[DFT (r2SCAN)] Y2CuAuSi2 in P-6m2: total DOS at the Fermi energy calculated with SOC = 0.44 per eV per atom
[DFT (r2SCAN)] La3IrAu in Pnma, Mössbauer signal from 193Ir nuclei: δ_IS (Ir, rel. to Ir metal) = 3.55 mm/s
[DFT (r2SCAN)] (11-20)-oriented Cd2Hg2STe3 surface in R3m, 6.7 Å thick film: mean distance to the closest neighbouring atom = 2.683 Å, slab thickness between the outermost nuclei = 5.133 Å, shortest interatomic contact = 2.482 Å
[DFT (r2SCAN)] scheelite LuVO4: Pugh ratio (K/G) = 2.47, longitudinal speed of sound = 5.99 km s⁻¹, shear sound velocity = 3.07 km s⁻¹, mean sound velocity v_m = 3.44 km s⁻¹, Debye temperature = 456 K, minimum phonon thermal conductivity = 1.3 W/m·K